r2SCAN+U run on CuCdO2 (space group I41/a) finished: volume of the conventional unit cell = 365.8 Å³, number of formula units Z = 8